PbTe2 (No. 58) | HSE06 | density: 6.489 g/cm^3 | average distance from each atom to its closest neighbor: 2.912 Å | lattice constant a: 6.171 Å | lattice constant b: 7.923 Å | c-axis lattice parameter: 4.840 Å | average distance from the Te site to its first coordination shell: 2.739 Å
W2Co9Ni (No. 123) | r2SCAN | average volume per atom: 11.2 Å^3/atom
SrMgCuGa2 (No. 44) | r2SCAN | hyperbolic spectral bandwidth Δ(ħω): 0.00 eV | average interband ε₂ between 800 and 2500 nm: 24
LaPt2P2 (No. 139) | r2SCAN | principal EFG component Vzz at the La site: -3.16 ×10²¹ V/m² | asymmetry parameter of the electric field gradient at La: 0.00 | absolute value of the nuclear quadrupole coupling constant of lanthanum: 15.8 MHz | highest NQR transition frequency for La: 3.38 MHz